DFT-r2SCAN run on La5Rh2Ga (I4/mcm) finished: Ga 4s orbital occupancy per atom = 1.2, mean energy of the filled gallium 4s states measured from the Fermi level = -5.81 eV, Ga 4p orbital occupancy per atom = 2.2, mean energy of the filled gallium 4p states measured from the Fermi level = -1.13 eV
r2SCAN with HSE06 band edges run on Ca3WO6 (R-3), N_{O}, site 18f at 0.03 0.18 0.9, in the growth that favours it most finished: formation energy with the Fermi level at midgap = 2.11 eV
DFT-r2SCAN run on Sc2TeS (P6_3/mmc) finished: DOS at the Fermi level (SOC included) = 0.31 per eV per atom
r2SCAN+rVV10 shifted to the HSE06 gap run on La10Se19 (P42/n) finished: ordinary-ray index of refraction at a wavelength of 589 nm = 4.47, index of refraction along c at a wavelength of 589 nm = 3.12
r2SCAN+rVV10 run on YInS3 (Ama2) finished: hull distance = 71 meV per atom, crystal binding energy relative to isolated atoms = 4.78 eV per atom, calculated density = 3.67 g cm⁻³
DFT-r2SCAN run on Sc2Ni3B6 (Cmmm) finished: Sc 3d orbital occupancy per atom = 1.8, mean energy of the filled scandium 3d states measured from the Fermi level = -3.16 eV, Ni 3d orbital occupancy per atom = 8.7, mean energy of the filled nickel 3d states measured from the Fermi level = -2.79 eV, B 2p orbital occupancy per atom = 2.7, mean energy of the filled boron 2p states measured from the Fermi level = -4.59 eV
HSE06 with spin–orbit coupling run on HfTi2Ni3PdAs4 (Pm), electron carriers finished: Seebeck coefficient at 300 K and a carrier concentration of 1e+18 cm⁻³ = -13 uV/K, Seebeck coefficient at 300 K and a carrier concentration of 1e+19 cm⁻³ = -13 uV/K, Seebeck coefficient at 300 K and a carrier concentration of 1e+20 cm⁻³ = -17 uV/K, Seebeck coefficient at 300 K and a carrier concentration of 1e+21 cm⁻³ = -34 uV/K
DFT-r2SCAN run on ZnGa2Se3S (P1), at 300 K finished: upper cut-off frequency enclosing 50% of the integrated spectral thermal conductivity κ(ω) for 100 nm grains = 53 cm⁻¹, upper cut-off frequency enclosing 90% of the integrated spectral thermal conductivity κ(ω) for 100 nm grains = 91 cm⁻¹